Simulation summary

Task: estimate the HSE06 result for SrHfSe3 (P-1).
Answer: lowest zone-center optical phonon frequency (negative if imaginary) 30.76 cm⁻¹

Task: estimate the PBEsol, with the gap widened to HSE06's result for tetragonal Li2BaSiSe4 (I-42m) (carriers: holes).
Answer: ε∞ (scissor-corrected to the HSE06 gap) 4.9 and static relative permittivity εr with the bandgap opened to match HSE06 9.1

Task: estimate the r2SCAN result for orthorhombic SrNi2As4 (Fddd).
Answer: mean atomic volume 20 Å3/atom

Task: estimate the r2SCAN result for Cu2ZnGeTe4 (I-4) (-1.5% biaxial strain in the (001) plane).
Answer: lowest zone-center optical phonon frequency (negative if imaginary) 55.84 cm⁻¹

Task: estimate the r²SCAN+rVV10 result for monoclinic Cs2U2PuTe6 (C2/m).
Answer: total magnetic moment per atom 0.9 μB/atom

Task: estimate the r2SCAN result for tetragonal MnCoAl2 (P4/mmm).
Answer: bare Drude plasma energy 4.61 eV, minimum principal-axis bare plasma energy ħω_p,min 4.07 eV, lowest-energy plasmon 18.90 eV, solar absorptance at zero transmittance 49 %, light transmittance τv of a 10 nm layer 25 % and width of the hyperbolic frequency range 0.00 eV

Task: estimate the r²SCAN with HSE06 band edges result for a vacant O site (VO) in trigonal cesium nitrite (CsNO2) (P3121).
Answer: zero-phonon line for electron capture in charge state +1 2.65 eV, relaxation energy E_rel (electron capture, initial charge +1) 1.51 eV and classical ΔEb for nonradiative electron capture at charge +1 0.21 eV

Task: estimate the r2SCAN result for TbScO3 (Pnma).
Answer: static k value 24
In the lab, TbScO3 (amorphous) shows a static permittivity of 26 (thin film on Si, EOT plots).